Calculated properties

La3ZnBr3 [Pm-3m] by DFT (r2SCAN) -> volume of the unit cell (Z = 1) 230.5 Å³, volume per atom 32.93 Å³
yttrium disilicide [Cmmm] by DFT (r2SCAN) -> volume of the unit cell 468.0 Å³, number of formula units Z 8
germanium [P6122] by r2SCAN+rVV10 -> volume of the unit cell (6 atoms) 146.3 Å³, volume per atom 24.39 Å³
silver orthoperiodate [R-3c] by BLYP -> volume of the unit cell (hexagonal axes, 72 atoms) 1093 Å³
ZrTaF6 [Fm-3m] by DFT (PBE) -> volume of the unit cell (Z = 4) 583.8 Å³, volume per atom 18.24 Å³
TaPd2Cu [P4/mmm] by DFT (r2SCAN) -> volume of the unit cell (Z = 1) 58.94 Å³
marcasite-type ruthenium diantimonide by PET-MAD-S 1.6+D3(BJ) (machine-learned potential) -> volume of the unit cell 127.1 Å³, number of atoms in the cell 6, volume per atom 21.19 Å³
MnCoPdAu6 [Cm] by SevenNet-0 (machine-learned potential) -> volume of the unit cell (18 atoms) 301.0 Å³
Zr11Fe4Zn9 [Cmmm] by DFT (r2SCAN) -> volume of the unit cell 846.2 Å³, number of atoms in the cell 48, volume per atom 17.63 Å³
ScRh3 [Pm-3m] by PET-OMAD-S (machine-learned potential) -> volume of the unit cell 57.90 Å³, number of atoms in the cell 4
LiTlF4 [P63mc] by DFT (r2SCAN) -> volume of the unit cell (Z = 2) 154.0 Å³, volume per atom 12.83 Å³
HgBeS2 [P4/mmm] by DFT (PBEsol) -> volume of the unit cell 68.80 Å³, number of atoms in the cell 4